First-principles data

formula & symmetry & functional & remark & result \\
\hline
intermetallic LuPt2Al & Fm-3m & PET-OMAD-S (machine-learned potential) & - & unit cell volume 270.8 Å³; number of atoms in the cell 16 \\
Ca6SO2F6 & P-31m & r2SCAN+D3(BJ)-ATM & - & unit cell volume 220.7 Å³; number of formula units Z 1 \\
CuMn2GeO6 & R3 & DFT (PBEsol) & - & unit cell volume (hexagonal axes, 30 atoms) 288.7 Å³ \\
CsCl-type RuSc & - & DFT (PBEsol) & - & unit cell volume 31.83 Å³; number of atoms in the cell 2 \\
indium niobium oxide (InNb3O9) & P2_1 & DFT (r2SCAN) & - & unit cell volume 315.6 Å³; number of atoms in the cell 26 \\
α-VSr2O4 & - & PET-OMat-S (machine-learned potential) & - & unit cell volume 194.0 Å³; number of formula units Z 2 \\
CuZn2Al & Pmmn & PET-OMAD-S (machine-learned potential) & doubtful: it relaxed to a cell whose proportions differ from the given one's by over 8% & unit cell volume (Z = 2) 107.7 Å³ \\
Zr3Si5 & P-62m & MACE-MPA-0 (machine-learned potential) & - & unit cell volume 133.6 Å³; number of atoms in the cell 8; volume per atom 16.70 Å³ \\